Calculated properties

NaBaH2F (space group Pnma); DFT-HSE06 (remark: with a line 97% as strong at 721 cm⁻¹); wavenumber of the most intense Raman band calculated with HSE06: 523 1/cm